{"formula": "LaIr2Zn2", "sg": "P4/mmm", "xc": "DFT-r2SCAN", "hyperbolic bandwidth [eV]": 0.00, "average imaginary part of the interband relative permittivity (800–2500 nm)": 32}